Crystal & Space group & Theory & Remark & Result \\
\hline
manganese diboride & P6/mmm & revPBE & not the ground state & net magnetic moment 1.94 μB per formula unit \\
TlCuCd₂Sb₂Se₆ & I4̄2m & r²SCAN & - & net magnetic moment 0.00 μB per formula unit \\
AgMnFeF₆ & P321 & r²SCAN & - & total magnetic moment 0.00 μB per formula unit \\
NaPaCl₅ & C2/c & r2SCAN+rVV10 & - & magnetic moment per formula unit 0.00 μB \\
Bi₂NiO₆ & P4₂/mnm & HSE06 & - & total spin moment 0.00 μB/formula unit \\
Co5Ge2Si3 & P4/mmm & r²SCAN & another spin order may be lower & net magnetic moment 3.91 μB per formula unit \\
RhNi2Ag3 & P4/mmm & LDA & another spin order may be lower & magnetic moment per formula unit 0.99 μB \\
LuYSb₂ & R3̄m & r²SCAN & - & magnetic moment per formula unit 0.00 μB \\
Fe₃O₂F₅ & Cc & r2SCAN+U & - & total spin moment 0.00 μB/formula unit \\
Mn₅Fe₃Co₄Sn₂Si₂ & I4̄2m & HSE06 & doubtful: the cell isn't fully relaxed; another spin order may be lower & magnetic moment 36.52 μB per formula unit \\
NiRuRhIr & R3m & r²SCAN & - & total spin moment 0.00 μB/formula unit \\
Fe₃CoSi₄ & R3 & r²SCAN & - & net moment m per formula unit 3.2 Bohr magnetons \\
CrMoRu6Al4 & Amm2 & rev-vdW-DF2 & another spin order may be lower & net moment per formula unit 1.45 μB \\
GdCo₈P₅ & Pmmn & PBE+U & another spin order may be lower & net magnetic moment 7.7 μB/formula unit \\
Rb₂HgNiF₆ & P4/mmm & r2SCAN+U & - & net magnetic moment 0.00 μB per formula unit \\
Sc₅O₄ & I4/m & r²SCAN & - & total spin moment per formula unit 0.00 μB \\
Sr₄CrFeO₆ & C2/m & HSE06 & - & net magnetic moment 0.00 μB per formula unit \\
lanthanum metaborate & R3 & r²SCAN & - & total spin moment 0.00 μB per formula unit \\
La2In & Pnma & r²SCAN & - & total spin moment 0.9 μB per formula unit \\
ThHf(CN2)N2 & P3m1 & r²SCAN & - & net moment 0.00 μB/formula unit \\
BaBi₂O & P3̄m1 & r²SCAN & - & total magnetic moment per formula unit 0.00 μB \\
LiCaAs & Pnma & r²SCAN & - & total spin moment 0.00 μB per formula unit \\
Ti₂V₂Pt₄B₇ & I4/mmm & PBE & - & magnetic moment 0.00 μB per formula unit \\
BiZr₈Te₁₅ & C2/m & r²SCAN & - & total spin moment per formula unit 0.00 μB \\